Calculated properties

According to rev-vdW-DF2, Sn3GeS4 (space group Cm, monoclinic) has a unit cell volume of 388.2 Å³ and a number of formula units Z of 2.

At the SCAN+rVV10 level, TaNb6VSe4 (space group I4mm) shows a unit cell volume of 448.2 Å³ and a number of atoms in the cell of 24.

At the DFT-r2SCAN level, Rb3PoF (space group Pm-3m, cubic) shows a cell volume V of 174.7 Å³, a number of atoms in the cell of 5 and a volume per atom of 34.94 Å³.

According to r²SCAN+rVV10, TcIn26P26Se (space group F-43m) has a unit cell volume (216 atoms) of 5512 Å³.

At the DFT-r2SCAN level, CuAl2PSe2 (space group F222) shows a volume of the conventional unit cell (Z = 4) of 508.8 Å³.

At the DFT-PBEsol level, KNaRu2O6 (space group C2/c, monoclinic) (remark: not the ground state) shows a cell volume of 745.6 Å³, a number of formula units Z of 4 and a volume per atom of 18.64 Å³.

At the r²SCAN+SOC level, Ti4PtAg (space group P4/mmm) shows a cell volume (6 atoms) of 99.45 Å³.

According to DFT-r2SCAN, HfTi5In4 (space group P4/mmm, tetragonal) has a unit cell volume (10 atoms) of 194.3 Å³.

At the DFT-PBEsol level, Y2C3N6 (space group R-3c, rhombohedral) shows a volume of the conventional unit cell (hexagonal axes, Z = 6) of 1057 Å³ and a volume per atom of 16.02 Å³.

At the PBE+D3(BJ) level, hafnium tetrachloride (HfCl4) (space group P2/c, monoclinic) shows a conventional cell volume of 272.7 Å³ and a number of formula units Z of 2.

At the DFT-HSE06 level, Sr6SiGeO2 (space group P4/mmm, tetragonal) shows a volume of the conventional unit cell of 255.9 Å³ and a number of formula units Z of 1.

According to PBE+D3(BJ), WNbS4 (space group P-6m2, hexagonal) has a volume of the conventional unit cell of 108.0 Å³ and a number of atoms in the cell of 6.

At the BLYP level, Rh7Zn (space group Fm-3m, cubic) shows a cell volume (Z = 4) of 474.0 Å³ and a volume per atom of 14.81 Å³.

According to r²SCAN+rVV10, ScCo3Al2 (space group P4/mmm, tetragonal) has a unit cell volume (Z = 1) of 74.07 Å³ and a volume per atom of 12.35 Å³.

At the PET-MAD-S 1.6 (machine-learned potential) level, NbGa2 (space group P6/mmm, hexagonal) shows a unit cell volume of 47.51 Å³, a number of atoms in the cell of 3 and a volume per atom of 15.84 Å³.

At the r²SCAN+U level, NaV3F10 (space group C2/c, monoclinic) shows a conventional cell volume (Z = 4) of 758.2 Å³.

At the vdW-DF-cx level, ScInTe3 (space group Cmc2_1, orthorhombic) shows a cell volume of 639.0 Å³ and a number of atoms in the cell of 20.

At the rSCAN level, KLiO (space group F-43m, cubic) shows a volume of the conventional unit cell of 194.3 Å³ and a number of formula units Z of 4.

According to DFT-PBE, strontium hafnate (SrHfO3) (space group Cmcm, orthorhombic) has a cell volume of 559.5 Å³, a number of formula units Z of 8 and a volume per atom of 13.99 Å³.

According to DFT-HSE06, Ta2PtTi3 (space group R-3m, rhombohedral) has a cell volume (hexagonal axes, 18 atoms) of 303.1 Å³.

According to r²SCAN+rVV10, orthorhombic copper germanide has a volume of the conventional unit cell of 97.68 Å³ and a number of formula units Z of 2.

According to DFT-PBEsol, Ga3B4P7 (space group R3m) has a volume of the unit cell (hexagonal axes, 42 atoms) of 628.8 Å³.

At the AM05 level, Ba2Sr2Zn (space group P4/mmm, tetragonal) shows a volume of the unit cell of 231.1 Å³, a number of formula units Z of 1 and a volume per atom of 46.22 Å³.

At the DFT-PBEsol level, YSc3InN5 (space group R3m, rhombohedral) shows a unit cell volume (hexagonal axes, Z = 3) of 362.2 Å³ and a volume per atom of 12.07 Å³.